Simulation summary

crystal & space group & case & method & remark & result \\
\hline
o-hafnia & Pca2$_{1}$, orthorhombic & nearest-neighbor $\mathrm{Ti_{Hf}}$–$\mathrm{Mg_{Hf}}$ pair & HSE06 & the host may rearrange around Mg_Hf–Ti_Hf(0); the host may rearrange around Mg_Hf(0) & E$_{b}$ (isolated defects minus complex) for neutral defects 0.98 eV \\
4H-silicon carbide & - & nearest-neighbor $\mathrm{H_{i}}$–$\mathrm{C_{Si}}$ pair & HSE06 & - & E$_{b}$ (isolated defects minus complex) for Fermi energy at the valence band edge 1.47 eV; E$_{b}$ (isolated defects minus complex) for Fermi energy at mid-gap 1.54 eV; E$_{b}$ (isolated defects minus complex) for Fermi energy at the conduction band edge 0.89 eV; E$_{b}$ (isolated defects minus complex) for neutral defects 2.31 eV \\
w-aluminum nitride & - & nearest-neighbor $\mathrm{Li_{Al}}$–$\mathrm{Be_{Al}}$ pair & HSE06 & - & E$_{b}$ (isolated defects minus complex) for Fermi energy at the valence band edge 0.26 eV; E$_{b}$ (isolated defects minus complex) for Fermi energy at mid-gap -1.10 eV; E$_{b}$ (isolated defects minus complex) for Fermi energy at the conduction band edge -1.11 eV; E$_{b}$ (isolated defects minus complex) for neutral defects 0.31 eV \\